Calculated properties

Calculations on VWAsP (space group Pmn21) with DFT-r2SCAN yield a field gradient Vzz (As) of -8.02 ×10²¹ V/m², a field gradient's asymmetry (As) of 0.76, a quadrupole coupling size (As) of 60.3 MHz, a highest NQR line (As) of 32.9 MHz, a field gradient Vzz (P) of -3.39 ×10²¹ V/m² and a field gradient's asymmetry (P) of 0.62.

With optPBE-vdW, we obtain for hexagonal FeCr3 (space group P63/mmc) (remark: doubtful: it includes the strain energy of another functional's geometry) a formation energy of 0.31 eV per atom.

Calculations on monoclinic ULi2Rb2S4 (space group C2/m) with r2SCAN+rVV10 yield a mean Bader basin volume (Rb) of 27.8 Å³, a mean Bader basin volume (Li) of 3.5 Å³, a mean Bader basin volume (U) of 19.7 Å³ and a mean Bader basin volume (S) of 34.2 Å³.

Calculations on the tetragonal FeMoTa4(1 0 3) surface (space group P4/mmm) (outermost layer FeMoTa4, subsurface FeMoTa4) with DFT-r2SCAN yield a surface energy of 2.73 J/m².

With DFT-r2SCAN, we obtain for Rb3Tl3GeO8 (space group R-3m) a nearest neighbours (Ge–O) of 1.97 Å, a nearest neighbours (Tl–O) of 2.25 Å and a nearest neighbours (Rb–O) of 2.84 Å.

With DFT-r2SCAN, we obtain for monoclinic RuTi4Hf (space group C2/m) a states at Fermi level with spin-orbit coupling of 0.79 per eV per atom and a cohesive energy with spin-orbit coupling of 5.40 eV/atom.

With DFT-r2SCAN, we obtain for monoclinic ZnBa2O3 (space group C2/c) an electronic permittivity by r2SCAN of 4.03.

With r2SCAN+rVV10, we obtain for PdCoO2(01−11) covered by CuPd(110) a work of separation of 2.25 J/m², a work of adhesion (at most twice the metal's surface energy) of 2.25 J/m², a contact angle of 81 degrees and a spacing of 1.44 Å.